r2SCAN+rVV10 run on monoclinic InSbS₄ (P2/m, #10) finished: formation enthalpy = -0.40 eV per atom
r2SCAN run on Rb3PbF7 (Cm) finished: formation enthalpy = -2.66 eV per atom
r2SCAN+U run on tetragonal NiSr₂O₃F (I4mm, #107) finished: formation enthalpy = -2.61 eV per atom
r2SCAN run on MgZr3C2 (P63/mmc) finished: formation enthalpy = -0.71 eV per atom
r2SCAN run on orthorhombic Al₇Cu₅Np (Imm2, #44) finished: formation enthalpy = -0.33 eV per atom
r2SCAN run on monoclinic HfZn₂F₈ (C2/m, #12) finished: formation enthalpy = -3.20 eV per atom
LDA run on Pt2Ag3Au3 (Fmmm) finished: formation enthalpy = -0.02 eV per atom
PBEsol+D3(BJ) run on In4AsPSb2 (I-4) (remark: doubtful: it includes the strain energy of another functional's geometry) finished: formation enthalpy = -0.05 eV per atom